Calculated properties

At the r²SCAN level, Al2Rh4TiSc (space group P4/mmm) shows a states at the Fermi level of 0.48 per eV per atom.
According to r²SCAN, Ga2LiKCs4F12 (space group R-3m) (at 300 K) has a cubic forces at classical thermal displacements percent of harmonic of 25, a four phonon percent of heat carrying phonons scattering of 18 and a tunnelling percent of conductivity of 30.